DFT results

Within HSE06, FeSrSb2O6 (space group R3, #146) (remark: another spin order may be lower) is found to have a magnetic moment of 4.0 μB/formula unit.
Within rMS-RPBEl, AlCoMn (space group P4/nmm, #129) (remark: another spin order may be lower) is found to have a total moment μ_tot of 1.70 μB per formula unit.
Within vdW-DF, Ni3Co2Fe (space group P4mm, #99) (remark: another spin order may be lower) is found to have a magnetic moment of 7.61 μB/formula unit.
W3Co2Al (space group P-1) was studied in r2SCAN (remark: the magnetic order is undecided), where its total magnetic moment equals 2.19 μB/formula unit.